Formula & Space group & Functional & Remark & Result \\
\hline
Cu3Au-type HfIr3 & - & SOGGA & - & cell volume V 59.73 Å³; number of formula units Z 1 \\
isoferroplatinum (FePt3) & - & DFT-PBEsol & not the ground state & unit cell volume (4 atoms) 57.35 Å³ \\
2H-CuGaO2 & - & DFT (LDA) & - & unit cell volume (8 atoms) 84.20 Å³ \\
Co3Mn7O11 & P21, #4 & r²SCAN+U & - & volume of the conventional unit cell (Z = 2) 509.9 Å³ \\